DFT results

[r2SCAN with HSE06 band edges] stannite CuZn2GaSe4 [I-42m], Cu on Zn's site, in the growth that favours it most (remark: further charges may be stable): formation energy E_f of the defect with charge -1 for a Fermi level at the top of the valence band = 0.89 eV
[r2SCAN with HSE06 band edges] monoclinic Bi3In5S12 [C2/m], Pr_Bi defect, Wyckoff position 4i (0.32, 0, 0.77), at the chemical potential limit that most favours the defect: formation energy E_f of the defect with charge +2 for a Fermi level at the top of the valence band = -1.21 eV, formation energy E_f of the defect with charge +1 for a Fermi level at the top of the valence band = -0.14 eV, formation energy E_f of the defect with charge 0 for a Fermi level at the top of the valence band = 0.01 eV
[r2SCAN+rVV10 with HSE06 band edges] orthorhombic MgCdTe2 [Pmc21], Al_Mg defect, at the chemical potential limit most favorable to the defect (remark: further charges may be stable): formation energy E_f of the defect with charge +1 for a Fermi level at the top of the valence band = -1.18 eV, formation energy E_f of the defect with charge -1 for a Fermi level at the top of the valence band = 3.47 eV
[r2SCAN with HSE06 band edges] LiAsF6 [R-3], interstitial As, in the growth that favours it most (remark: further charges may be stable): formation energy E_f of the defect with charge +1 for a Fermi level at the top of the valence band = -2.65 eV
[r2SCAN with HSE06 band edges] tetragonal AgZn2GaSe4 [I-42m], N_Se defect, at the chemical potential limit most favorable to the defect (remark: further charges may be stable): formation energy E_f of the defect with charge +1 for a Fermi level at the top of the valence band = 3.96 eV, formation energy E_f of the defect with charge 0 for a Fermi level at the top of the valence band = 3.43 eV, formation energy E_f of the defect with charge -1 for a Fermi level at the top of the valence band = 3.68 eV
[r2SCAN with HSE06 band edges] Sr2InTaO6 [P21/c], Pr on Sr's site, in the growth that favours it most: formation energy E_f of the defect with charge +1 for a Fermi level at the top of the valence band = -3.44 eV, formation energy E_f of the defect with charge 0 for a Fermi level at the top of the valence band = 1.64 eV, formation energy E_f of the defect with charge -1 for a Fermi level at the top of the valence band = 7.03 eV
[r2SCAN+rVV10 with HSE06 band edges] orthorhombic Cd2ZnTe2Se [Cmc21], Va_Zn defect, at the chemical potential limit most favorable to the defect (remark: further charges may be stable): formation energy E_f of the defect with charge +3 for a Fermi level at the top of the valence band = 2.02 eV, formation energy E_f of the defect with charge 0 for a Fermi level at the top of the valence band = 1.60 eV, formation energy E_f of the defect with charge -1 for a Fermi level at the top of the valence band = 1.99 eV, formation energy E_f of the defect with charge -2 for a Fermi level at the top of the valence band = 2.71 eV
[r2SCAN with HSE06 band edges] PbTiO3 [C2/c], Al on Ti's site, site 4e at 0 0.43 0.25, in the growth that favours it most (remark: further charges may be stable): formation energy E_f of the defect with charge -1 for a Fermi level at the top of the valence band = 1.98 eV
[r2SCAN+rVV10 with HSE06 band edges] orthorhombic BiSbSe3 [Pnma], interstitial Se, in the growth that favours it most (remark: further charges may be stable): formation energy E_f of the defect with charge +4 for a Fermi level at the top of the valence band = -0.41 eV, formation energy E_f of the defect with charge +3 for a Fermi level at the top of the valence band = -0.23 eV, formation energy E_f of the defect with charge +2 for a Fermi level at the top of the valence band = -0.01 eV, formation energy E_f of the defect with charge +1 for a Fermi level at the top of the valence band = 0.82 eV, formation energy E_f of the defect with charge 0 for a Fermi level at the top of the valence band = 1.01 eV, formation energy E_f of the defect with charge -1 for a Fermi level at the top of the valence band = 2.76 eV
[r2SCAN with HSE06 band edges] rock-salt calcium oxide, Li_i defect, at the chemical potential limit most favorable to the defect: formation energy E_f of the defect with charge +1 for a Fermi level at the top of the valence band = -1.86 eV, formation energy E_f of the defect with charge 0 for a Fermi level at the top of the valence band = 3.41 eV
[r2SCAN with HSE06 band edges] monoclinic Ca3Ge2P4 [P21/c], H_i defect, at the chemical potential limit most favorable to the defect: formation energy E_f of the defect with charge +1 for a Fermi level at the top of the valence band = 0.44 eV, formation energy E_f of the defect with charge -1 for a Fermi level at the top of the valence band = 2.67 eV
[r2SCAN+rVV10 with HSE06 band edges] tetragonal Hg4BeSe5 [I-4], Va_Hg defect, at the chemical potential limit most favorable to the defect (remark: further charges may be stable): formation energy E_f of the defect with charge +4 for a Fermi level at the top of the valence band = 1.72 eV, formation energy E_f of the defect with charge +3 for a Fermi level at the top of the valence band = 1.29 eV, formation energy E_f of the defect with charge +2 for a Fermi level at the top of the valence band = 1.17 eV, formation energy E_f of the defect with charge 0 for a Fermi level at the top of the valence band = 1.30 eV, formation energy E_f of the defect with charge -2 for a Fermi level at the top of the valence band = 1.91 eV
[r2SCAN with HSE06 band edges] monoclinic SrHg2O2Cl2 [P21/c], Va_Cl defect, 4e site (0.46, 0.6, 0.11), in equilibrium with the decomposition products of the host: formation energy E_f of the defect with charge +1 for a Fermi level at the top of the valence band = -1.51 eV, formation energy E_f of the defect with charge -1 for a Fermi level at the top of the valence band = 4.12 eV
[r2SCAN with HSE06 band edges] tetragonal CdBeS2 [I-42d], H_i defect, at the chemical potential limit most favorable to the defect: formation energy E_f of the defect with charge +1 for a Fermi level at the top of the valence band = 0.18 eV, formation energy E_f of the defect with charge -1 for a Fermi level at the top of the valence band = 4.65 eV
[r2SCAN+rVV10 with HSE06 band edges] orthorhombic Rb2AgNbS4 [Fddd], Fe_Nb defect, at the chemical potential limit most favorable to the defect: formation energy E_f of the defect with charge +1 for a Fermi level at the top of the valence band = 0.76 eV, formation energy E_f of the defect with charge 0 for a Fermi level at the top of the valence band = 1.18 eV, formation energy E_f of the defect with charge -1 for a Fermi level at the top of the valence band = 2.68 eV, formation energy E_f of the defect with charge -2 for a Fermi level at the top of the valence band = 5.11 eV
[r2SCAN with HSE06 band edges] hexagonal CaP (calcium monophosphide) [P-62m], Si_P defect, 2e site at (0, 0, 0.3), most favorable growth conditions for the defect: formation energy E_f of the defect with charge +2 for a Fermi level at the top of the valence band = 2.51 eV, formation energy E_f of the defect with charge +1 for a Fermi level at the top of the valence band = 1.97 eV, formation energy E_f of the defect with charge 0 for a Fermi level at the top of the valence band = 2.15 eV, formation energy E_f of the defect with charge -1 for a Fermi level at the top of the valence band = 2.73 eV
[r2SCAN with HSE06 band edges] tetragonal Y4Si2O7S3 [I41/amd], Zr_Y defect, Wyckoff site 16g, x = 0.17, y = 0.42, z = 0.88, growth conditions minimizing the defect's E_form (remark: further charges may be stable): formation energy E_f of the defect with charge +1 for a Fermi level at the top of the valence band = -0.99 eV, formation energy E_f of the defect with charge -1 for a Fermi level at the top of the valence band = 5.00 eV
[r2SCAN with HSE06 band edges] YBS3O12 [C2/c], Cl on O's site, site 8f at 0.15 0.15 0.32, in the growth that favours it most (remark: further charges may be stable): formation energy E_f of the defect with charge +1 for a Fermi level at the top of the valence band = -0.55 eV, formation energy E_f of the defect with charge -1 for a Fermi level at the top of the valence band = 6.17 eV
[r2SCAN+rVV10 with HSE06 band edges] monoclinic Ba3In2P4 [C2/c], O_P defect, 8f site at (0.16, 0.09, 0.57), most favorable growth conditions for the defect: formation energy E_f of the defect with charge +1 for a Fermi level at the top of the valence band = 1.02 eV, formation energy E_f of the defect with charge -1 for a Fermi level at the top of the valence band = 3.13 eV
[r2SCAN with HSE06 band edges] orthorhombic TiGeO4 [Cmmm], Ti_Ge defect, at the chemical potential limit most favorable to the defect: formation energy E_f of the defect with charge +1 for a Fermi level at the top of the valence band = 0.21 eV, formation energy E_f of the defect with charge 0 for a Fermi level at the top of the valence band = 0.29 eV
[r2SCAN+rVV10 with HSE06 band edges] tetragonal Ga2Te5 (digallium pentatelluride) [I4/m], Br_Te defect, 8h position, fractional coordinates 0.19, 0.33, 0, optimal growth conditions for forming this defect (remark: further charges may be stable): formation energy E_f of the defect with charge +1 for a Fermi level at the top of the valence band = 0.08 eV, formation energy E_f of the defect with charge 0 for a Fermi level at the top of the valence band = 1.32 eV
[r2SCAN with HSE06 band edges] CaCrO4 [I41/amd], interstitial H, in the growth that favours it most: formation energy E_f of the defect with charge +1 for a Fermi level at the top of the valence band = -1.74 eV, formation energy E_f of the defect with charge 0 for a Fermi level at the top of the valence band = 0.74 eV
[r2SCAN with HSE06 band edges] tetragonal BaZnPF [P4/nmm], Al_Zn defect, at the chemical potential limit most favorable to the defect (remark: further charges may be stable): formation energy E_f of the defect with charge +1 for a Fermi level at the top of the valence band = -0.99 eV, formation energy E_f of the defect with charge 0 for a Fermi level at the top of the valence band = 0.22 eV
[r2SCAN+rVV10 with HSE06 band edges] monoclinic AgCuGa2Te2Se2 [C2], Mg_Ga defect, Wyckoff site 2b, x = 0, y = 0.27, z = 0.5, growth conditions minimizing the defect formation energy: formation energy E_f of the defect with charge 0 for a Fermi level at the top of the valence band = 0.96 eV, formation energy E_f of the defect with charge -1 for a Fermi level at the top of the valence band = 1.00 eV